{"formula": "AsLiMnO5", "sg": "P-1", "xc": "r2SCAN+U shifted to the HSE06 gap", "direct optical absorption onset E_onset at 1 μm⁻¹ [eV]": 2.84, "computed onset energy in excess of the band gap Eg [eV]": 0.08, "direct optical absorption onset E_onset at 10 μm⁻¹ [eV]": 3.47, "direct absorption coefficient at 589 nm [per μm]": 0.00, "η_max of an ideal 0.5 μm thick solar cell (direct transitions only) [%]": 6.1}
{"formula": "CaMgO2 (calcium magnesium oxide)", "sg": "P3121", "xc": "r2SCAN+D3(BJ)-ATM", "remark": "without LO-TO splitting", "highest phonon wavenumber at q = 0 (without LO–TO splitting) [cm⁻¹]": 653}
{"formula": "Ag2F6Pd", "sg": "P42/mnm", "xc": "r²SCAN", "most intense Raman peak [cm⁻¹]": 439, "percentage of the total Raman spectral area in the strongest line": 47, "Raman scattering efficiency of the most intense mode [×10⁻⁹ per cm per sr]": 120000, "total Raman efficiency S_tot [×10⁻⁹ per cm per sr]": 260000, "average electronic contribution to the dielectric constant": 6.93}
{"formula": "Se8SnZr4", "sg": "R-3m", "xc": "r2SCAN+rVV10", "unscreened plasma energy of the conduction electrons [eV]": 2.66, "minimum unscreened plasma energy over polarizations [eV]": 0.47, "lowest bulk plasmon energy [eV]": 1.08, "spectral width of the transmission window above the plasmon [eV]": 0.30, "solar-weighted absorptance of an optically thick sample [%]": 64, "daylight transmission at 10 nm thickness [%]": 37}
{"formula": "O'3-sodium nickelate", "sg": "C2/m", "xc": "GGA-PBE", "rigidity modulus μ of the isotropic aggregate [GPa]": 63.8, "Young's modulus (isotropic average) [GPa]": 160, "ν_iso": 0.254, "elastic stiffness constant C11 [GPa]": 152, "elastic stiffness constant C12 [GPa]": 82.8, "elastic stiffness constant C13 [GPa]": 53.0}
{"formula": "Ga2S2Se2Zn", "sg": "C2", "case": "absolute temperature 600 K", "xc": "r²SCAN", "frequency below which phonons contribute 50% of κL in 100 nm grains [cm⁻¹]": 53, "frequency below which phonons contribute 90% of κL in 100 nm grains [cm⁻¹]": 96}
{"formula": "TaTi2W3", "sg": "Cmmm", "xc": "GGA-PBEsol", "lowest zone-center optical phonon frequency (negative if imaginary) [cm⁻¹]": 92.17}
{"formula": "Ir3Ni5Ta4", "sg": "C2/m", "xc": "GGA-PBEsol", "aggregate compressional wave velocity VP [km s⁻¹]": 5.008, "vt (polycrystal) [km s⁻¹]": 2.586, "θD from the mean sound velocity [K]": 360.5}